Calculated properties

Hf2Au3 (space group P4/nmm) was studied in r2SCAN, where its reflectivity at 450 nm equals 50 %, its reflectivity at 550 nm equals 47 %, its reflectivity at 633 nm equals 46 % and its reflectivity at 650 nm equals 47 %.
Within r2SCAN, Pd2Au5In4 (space group P2/m) is found to have a reflectivity at 450 nm of 64 %, a reflectivity at 550 nm of 74 %, a reflectivity at 633 nm of 78 % and a reflectivity at 650 nm of 78 %.
Within r2SCAN, Al4GaRhSc (space group P4/mmm, tetragonal) is found to have a reflectivity at 450 nm of 50 %, a reflectivity at 550 nm of 52 %, a reflectivity at 633 nm of 53 % and a reflectivity at 650 nm of 53 %.
B2Ir2LaN2Y (space group P4mm, tetragonal) was studied in r2SCAN, where its reflectivity at 450 nm equals 36 %, its reflectivity at 550 nm equals 33 %, its reflectivity at 633 nm equals 39 % and its reflectivity at 650 nm equals 40 %.
Within r2SCAN, CoNi3Sc2 (space group R-3m, rhombohedral) is found to have a reflectivity at 450 nm of 55 %, a reflectivity at 550 nm of 64 %, a reflectivity at 633 nm of 65 % and a reflectivity at 650 nm of 65 %.
In4MgNi (space group I4/mcm, tetragonal) was studied in r2SCAN, where its reflectivity at 450 nm equals 73 %, its reflectivity at 550 nm equals 71 %, its reflectivity at 633 nm equals 70 % and its reflectivity at 650 nm equals 70 %.
PtRhW (space group I4mm, tetragonal) was studied in r2SCAN, where its reflectivity at 450 nm equals 64 %, its reflectivity at 550 nm equals 65 %, its reflectivity at 633 nm equals 71 % and its reflectivity at 650 nm equals 71 %.
Within r2SCAN, CoMn4V5 (space group P4/mmm, tetragonal) is found to have a reflectivity at 450 nm of 52 %, a reflectivity at 550 nm of 50 %, a reflectivity at 633 nm of 50 % and a reflectivity at 650 nm of 51 %.
LaMnSi2 (space group Cmcm) was studied in r2SCAN, where its reflectivity at 450 nm equals 49 %, its reflectivity at 550 nm equals 51 %, its reflectivity at 633 nm equals 52 % and its reflectivity at 650 nm equals 52 %.
Within r2SCAN, IrNiTiZn (space group I-4m2, tetragonal) is found to have a reflectivity at 450 nm of 54 %, a reflectivity at 550 nm of 55 %, a reflectivity at 633 nm of 55 % and a reflectivity at 650 nm of 55 %.
Ti5Mo (space group P4/mmm) was studied in r2SCAN, where its reflectivity at 450 nm equals 50 %, its reflectivity at 550 nm equals 49 %, its reflectivity at 633 nm equals 53 % and its reflectivity at 650 nm equals 54 %.
Within r2SCAN, SmIr3B2 (space group P6/mmm) is found to have a reflectivity at 450 nm of 47 %, a reflectivity at 550 nm of 56 %, a reflectivity at 633 nm of 55 % and a reflectivity at 650 nm of 54 %.
Au3Ba2Ge (space group Pmm2, orthorhombic) was studied in r2SCAN, where its reflectivity at 450 nm equals 44 %, its reflectivity at 550 nm equals 43 %, its reflectivity at 633 nm equals 54 % and its reflectivity at 650 nm equals 54 %.
Dy4FeGa12 (space group Im-3m, cubic) was studied in r2SCAN, where its reflectivity at 450 nm equals 64 %, its reflectivity at 550 nm equals 62 %, its reflectivity at 633 nm equals 61 % and its reflectivity at 650 nm equals 61 %.
Within r2SCAN, RhTaV (space group P4mm, tetragonal) is found to have a reflectivity at 450 nm of 56 %, a reflectivity at 550 nm of 59 %, a reflectivity at 633 nm of 62 % and a reflectivity at 650 nm of 62 %.
Within r2SCAN, B3W2 (space group Imm2, orthorhombic) is found to have a reflectivity at 450 nm of 42 %, a reflectivity at 550 nm of 53 %, a reflectivity at 633 nm of 56 % and a reflectivity at 650 nm of 56 %.
Pd9Sb2Sc (space group P4/mmm, tetragonal) was studied in r2SCAN, where its reflectivity at 450 nm equals 59 %, its reflectivity at 550 nm equals 61 %, its reflectivity at 633 nm equals 60 % and its reflectivity at 650 nm equals 59 %.
Within r2SCAN, Au3In (space group I4/mmm, tetragonal) is found to have a reflectivity at 450 nm of 67 %, a reflectivity at 550 nm of 74 %, a reflectivity at 633 nm of 78 % and a reflectivity at 650 nm of 79 %.
Within r2SCAN, Ca4N8Ta3Zr (space group R-3m, rhombohedral) is found to have a reflectivity at 450 nm of 25 %, a reflectivity at 550 nm of 16 %, a reflectivity at 633 nm of 14 % and a reflectivity at 650 nm of 13 %.
Ni2RhTi2 (space group P4/mbm, tetragonal) was studied in r2SCAN, where its reflectivity at 450 nm equals 59 %, its reflectivity at 550 nm equals 54 %, its reflectivity at 633 nm equals 51 % and its reflectivity at 650 nm equals 51 %.
Within r2SCAN+rVV10, AsCo2Te2 (space group P63/mmc, hexagonal) is found to have a reflectivity at 450 nm of 48 %, a reflectivity at 550 nm of 44 %, a reflectivity at 633 nm of 52 % and a reflectivity at 650 nm of 53 %.
Sc2PtAu (space group Amm2) was studied in r2SCAN, where its reflectivity at 450 nm equals 42 %, its reflectivity at 550 nm equals 49 %, its reflectivity at 633 nm equals 53 % and its reflectivity at 650 nm equals 54 %.
Within r2SCAN, GdRuSi (space group P4/nmm, tetragonal) is found to have a reflectivity at 450 nm of 38 %, a reflectivity at 550 nm of 45 %, a reflectivity at 633 nm of 44 % and a reflectivity at 650 nm of 44 %.
Ca3Ga2InMg3 (space group P-62m, hexagonal) was studied in r2SCAN, where its reflectivity at 450 nm equals 61 %, its reflectivity at 550 nm equals 59 %, its reflectivity at 633 nm equals 67 % and its reflectivity at 650 nm equals 67 %.